Crystal, Symmetry, Method, Result
monoclinic HfSnO₄, No. 12, optB88-vdW, unit cell volume 346.0 Å³; number of atoms in the cell 24; volume per atom 14.42 Å³
Cd2GeSiO6, R3, DFT-PBEsol, conventional cell volume (hexagonal axes) 327.3 Å³; number of atoms in the cell 30
monoclinic Cs₂Nd₂PaSe₆, No. 12, r2SCAN+rVV10, volume of the unit cell 803.7 Å³; number of formula units Z 2
tetragonal CsAmCl₃, No. 127, r2SCAN+rVV10, unit cell volume (10 atoms) 340.2 Å³; volume per atom 34.02 Å³
rock-salt PbTe, -, hybrid DFT (HSE06), unit-cell volume 276.9 Å³; number of formula units Z 4
hexagonal LiHgC₁₂, No. 191, GFN1-xTB (tight binding), unit cell volume (14 atoms) 173.8 Å³
tetragonal MgAl₂TiO₆, No. 123, DFT-PBEsol, unit cell volume 93.06 Å³; number of atoms in the cell 10; volume per atom 9.306 Å³
orthorhombic SiC, No. 44, PET-OMAD-S (machine-learned potential), unit cell volume (8 atoms) 89.86 Å³